{"compound": "Ba4AsBiO", "space_group": "I4mm", "method": "r2SCAN+D3(BJ)-ATM", "unit cell volume [Å³]": 493.4, "number of formula units Z": 2, "volume per atom [Å³]": 35.25}
{"compound": "GaSiO2(BO3)", "space_group": "P21/c", "method": "r²SCAN", "cell volume (Z = 4) [Å³]": 412.5}
{"compound": "Cu3Ti3S8", "space_group": "R-3m", "method": "GGA-PBEsol", "unit cell volume (hexagonal axes) [Å³]": 716.5, "number of atoms in the cell": 42, "volume per atom [Å³]": 17.06}
{"compound": "V2Fe3Al", "space_group": "P4/mmm", "method": "GGA-PBEsol", "volume of the unit cell (Z = 1) [Å³]": 68.05}
{"compound": "In5GaNAs5", "space_group": "Cm", "method": "DFT-LDA", "unit cell volume (Z = 2) [Å³]": 584.8}
{"compound": "Li4Ti5V3O16", "space_group": "Cm", "method": "r2SCAN+U", "cell volume [Å³]": 568.4, "number of formula units Z": 2}
{"compound": "Bi2OS2", "space_group": "P4/nmm", "method": "PBE+D3(BJ)", "unit-cell volume (10 atoms) [Å³]": 215.7, "volume per atom [Å³]": 21.57}
{"compound": "Sr3RuN3", "space_group": "P63/m", "method": "r²SCAN", "unit cell volume (14 atoms) [Å³]": 276.5}
{"compound": "Cs2WSe4", "space_group": "Pnma", "method": "r2SCAN+rVV10", "volume of the conventional unit cell (28 atoms) [Å³]": 1011}
{"compound": "YZrIn", "space_group": "I4mm", "method": "MACE-MPA-0 (machine-learned potential)", "unit cell volume (Z = 2) [Å³]": 152.7, "volume per atom [Å³]": 25.46}
{"compound": "TaW2Mo2", "space_group": "I4/mmm", "method": "EAM (force field)", "cell volume (Z = 2) [Å³]": 161.6, "volume per atom [Å³]": 16.16}
{"compound": "BaSrScFeO6", "space_group": "F-43m", "method": "r²SCAN", "remark": "not the ground state", "cell volume V [Å³]": 493.3, "number of formula units Z": 4}
{"compound": "Y2RhGa", "space_group": "P21/m", "method": "r2SCAN+rVV10", "unit cell volume [Å³]": 177.8, "number of atoms in the cell": 8}
{"compound": "K2Fe3SnF12", "space_group": "C2/m", "method": "PBE+U", "unit cell volume [Å³]": 627.5, "number of formula units Z": 2, "volume per atom [Å³]": 17.43}
{"compound": "HfH", "space_group": "P42/mmc", "method": "GGA-PBEsol", "volume of the unit cell [Å³]": 48.52, "number of formula units Z": 2, "volume per atom [Å³]": 12.13}
{"compound": "wolframite NiWO4", "method": "r2SCAN+U", "volume of the unit cell [Å³]": 128.6, "number of formula units Z": 2}